PBE predicts that YInGaN3 in I4mm has a volume of the unit cell of 153.7 Å³ and a number of atoms in the cell of 12. r2SCAN+rVV10 gives Rb4CaCl6 in R-3c a unit cell volume (hexagonal axes) of 2097 Å³ and a number of formula units Z of 6. PET-OMat-S (machine-learned potential) gives pyrite-type MgTe2 in Pa-3 a unit cell volume of 359.6 Å³ and a number of formula units Z of 4. PBE gives barium titanium indium silicide (BaTiInSi₂) in Cmmm a conventional cell volume of 470.8 Å³, a number of formula units Z of 4 and a volume per atom of 23.54 Å³. r2SCAN predicts that nickel titanium molybdenum sulfide (NiTi₂Mo₁₄S₃₁) in P1 has a unit cell volume (48 atoms) of 900.5 Å³ and a volume per atom of 18.76 Å³. r2SCAN gives the Nb-Rh-In compound NbRh₄In₃ in I4/mmm a unit cell volume of 261.4 Å³ and a number of atoms in the cell of 16. PBEsol predicts that Cu2SiO3 in Cmc21 has a volume of the conventional unit cell (Z = 4) of 281.9 Å³. r2SCAN+rVV10 predicts that Mg4MoZn5Sn6As16 in P-4 has a volume of the unit cell (Z = 1) of 816.0 Å³.